First-principles data

La8Ge5S (space group I-4) by r²SCAN (remark: 42% if the elements aren't told apart) → share of the equilibrium shape on its main form of face 19 %